r2SCAN run on hexagonal Al4GaW [P6_322, No. 182] finished: interband ε2 at 3 eV = 28, interband ε2 at 5 eV = 17
r2SCAN run on orthorhombic AgTaZr2 [Pmmm, No. 47] finished: interband ε2 at 3 eV = 12, interband ε2 at 5 eV = 9.3
r2SCAN run on SrAu2Zn4 [P42/mnm] finished: interband ε2 at 3 eV = 11, interband ε2 at 5 eV = 3.4
r2SCAN run on tetragonal Co2Nb2Pd [P4/mbm, No. 127] finished: interband ε2 at 3 eV = 29, interband ε2 at 5 eV = 12
r2SCAN run on cubic Pr3Sn [Pm-3m, No. 221] finished: interband ε2 at 3 eV = 9.5, interband ε2 at 5 eV = 9.2
r2SCAN run on tetragonal Pd15PtZn4 [P4/mmm, No. 123] finished: interband ε2 at 0.5 eV = 98, interband ε2 at 0.75 eV = 66, interband ε2 at 1 eV = 42, interband ε2 at 1.25 eV = 29, interband ε2 at 1.5 eV = 25, interband ε2 at 2 eV = 17
r2SCAN run on orthorhombic Au4CaIn [Cmmm, No. 65] finished: interband ε2 at 3 eV = 6.1, interband ε2 at 5 eV = 4.5
r2SCAN run on MgPtAu4 [C2/c] finished: interband ε2 at 3 eV = 9.7, interband ε2 at 5 eV = 5.6
r2SCAN run on cubic AlAuNb6 [Pm-3, No. 200] finished: interband ε2 at 3 eV = 21, interband ε2 at 5 eV = 9.2
r2SCAN run on orthorhombic Co3Si7Y3 [Amm2, No. 38] finished: interband ε2 at 0.5 eV = 57, interband ε2 at 0.75 eV = 39, interband ε2 at 1 eV = 31, interband ε2 at 1.25 eV = 26, interband ε2 at 1.5 eV = 24, interband ε2 at 2 eV = 19
r2SCAN run on orthorhombic B5GaNi12 [Immm, No. 71] finished: interband ε2 at 3 eV = 9.6, interband ε2 at 5 eV = 7.2
r2SCAN run on LaAu3Ga2 [C2/m] finished: interband ε2 at 0.5 eV = 100, interband ε2 at 0.75 eV = 60, interband ε2 at 1 eV = 37, interband ε2 at 1.25 eV = 28, interband ε2 at 1.5 eV = 22, interband ε2 at 2 eV = 15
r2SCAN run on Mg6Ag5In [Immm] finished: interband ε2 at 3 eV = 4.3, interband ε2 at 5 eV = 1.9
r2SCAN run on tetragonal Ru4Si3Zn [P4/mmm, No. 123] finished: interband ε2 at 3 eV = 19, interband ε2 at 5 eV = 8.2
r2SCAN run on hexagonal AlBCaNi3 [P6/mmm, No. 191] finished: interband ε2 at 0.5 eV = 43, interband ε2 at 0.75 eV = 40, interband ε2 at 1 eV = 43, interband ε2 at 1.25 eV = 34, interband ε2 at 1.5 eV = 27, interband ε2 at 2 eV = 16
r2SCAN run on tetragonal Ca2CuPt3Si4 [P-4m2, No. 115] finished: interband ε2 at 3 eV = 6.5, interband ε2 at 5 eV = 6.7